{"formula": "Sc2Te5O13", "sg": "P-1", "case": "(001) surface, ending in Te (out of TeO) over O (out of TeO) and O", "xc": "r2SCAN+rVV10", "outer atoms move out from slab middle (Te) [Å]": -0.11}